Task: estimate the DFT (r2SCAN) result for ZnAlBS4 (space group I-4).
Answer: Kurtz–Perry effective second-harmonic generation coefficient dKP 6.67 pm/V, largest nonlinear optical coefficient d with fundamental and second harmonic polarised in the same direction 9.11 pm/V and Miller's rule coefficient Δ 0.093 pm/V

Task: estimate the DFT (r2SCAN) result for Ba₂MgAgZn₂ (space group Ibam).
Answer: log-log slope of magnetic moment versus volume 0.82 and bulk modulus −V(∂P/∂V) 23.7 GPa

Q: What does DFT (r2SCAN) give for La₂ZnO₄ (space group Pnma)?
A: The atomic volume is 17 Å^3/atom.

Task: estimate the DFT (r2SCAN) result for the (010) surface of B33 HfPt (space group Cmcm) (ending in Pt over Hf).
Answer: vacuum work function 4.5 eV

Q: What does r²SCAN+rVV10 give for C15H14N2O2 (space group P-1)?
A: The minimum oxygen–nitrogen bond distance d_min is 1.44 angstrom.

Q: What does DFT (r2SCAN) give for CrRhAl₅ (space group P4/mmm)?
A: The partial DOS of Cr 3d states at EF per eV and Cr atom is 0.72, the partial DOS of Rh 4d states at EF per eV and Rh atom is 0.35 and the partial DOS of Al 3p states at EF per eV and Al atom is 0.20.

Task: estimate the r²SCAN+U result for Fr₂NaCeBr₆ (space group Fm3̄m).
Answer: mean Bader atomic volume of francium 47.5 Å³, mean Bader atomic volume of sodium 9.3 Å³, mean Bader atomic volume of cerium 20.5 Å³ and mean Bader atomic volume of bromine 43.6 Å³

Q: What does DFT (r2SCAN) give for CaZnGa₃ (space group I4̄m2)?
A: The ωp (E ∥ a) is 5.9 eV and the plasma frequency ωp along c is 3.4 eV.